O$_2$Rb$_2$Sn (space group P2$_1$2$_1$2$_1$, orthorhombic)
functional: r²SCAN+rVV10
unit cell volume: 471.8 Å³
number of formula units Z: 4

CdPd$_5$Se (space group P4/mmm, tetragonal)
functional: r²SCAN
unit cell volume (7 atoms): 114.7 Å³
volume per atom: 16.39 Å³

BGaP$_2$ (space group P-4m2, tetragonal)
functional: PBE+D3(BJ)
unit cell volume: 61.75 Å³
number of atoms in the cell: 4

Al$_2$AsIn$_3$Sb$_4$ (space group Imm2, orthorhombic)
functional: r²SCAN
unit cell volume: 626.4 Å³
number of formula units Z: 2